Computed values

ZrGe2SiO8 (P3) was studied in PBE, where its unit-cell volume (12 atoms) equals 239.9 Å³.
Within PBEsol, Pb2CaLi (F-43m) is found to have a unit-cell volume (Z = 4) of 441.2 Å³.
Within r2SCAN, In4NP2As (Pm) is found to have a unit-cell volume (8 atoms) of 187.5 Å³ and a volume per atom of 23.43 Å³.
Within HSE06, potassium tellurite (P-3) is found to have a unit-cell volume (Z = 2) of 247.8 Å³.
Within MACE-MPA-0 (machine-learned potential), A15 Ta3Au (Pm-3n) is found to have a unit-cell volume of 138.9 Å³ and a number of formula units Z of 2.
Zn4RbAs3 (P4/mmm) was studied in r2SCAN, where its unit-cell volume (Z = 1) equals 179.3 Å³.
Sr2ZnAsBi (Cmc2_1) was studied in PBE0, where its unit-cell volume equals 623.8 Å³ and its number of atoms in the cell equals 20.
Within vdW-DF3-opt2, Na2HgSiSe4 (I-42m) is found to have a unit-cell volume of 453.4 Å³ and a number of atoms in the cell of 16.
Within r2SCAN, Ti4Co4Be2Si5 (I4/mmm) is found to have a unit-cell volume of 730.8 Å³, a number of formula units Z of 4 and a volume per atom of 12.18 Å³.
AlNi2Ga (Fm-3m) was studied in PET-OMat-S (machine-learned potential), where its unit-cell volume equals 194.3 Å³, its number of formula units Z equals 4 and its volume per atom equals 12.14 Å³.
Mo5Nb (C2/m) was studied in r2SCAN, where its unit-cell volume equals 191.6 Å³ and its number of atoms in the cell equals 12.
Within PBEsol, Nb2NiSi2 (Immm) is found to have a unit-cell volume of 139.7 Å³ and a number of formula units Z of 2.